compound  theory  exothermicity of the reaction with Mg(s) [eV per Mg atom]  mass of Mg taken up in step 1 relative to initial sample mass [%]
L12 Ni3Si  r2SCAN  0.54  10.2